First-principles data

* monoclinic CaMnCl4 in P2/m, no. 10: r2SCAN+U+rVV10 volume of the unit cell 150.7 Å³, number of atoms in the cell 6, volume per atom 25.12 Å³
* MgSnSSe in R3m: DFT (PBEsol) unit cell volume (hexagonal axes, 12 atoms) 266.7 Å³
* LaAuGe$_3$ in Cmcm: DFT (r2SCAN) unit-cell volume 427.6 Å³, number of atoms in the cell 20
* LiLu2NbO6 in P21/c: DFT (PBEsol) cell volume 228.2 Å³, number of formula units Z 2, volume per atom 11.41 Å³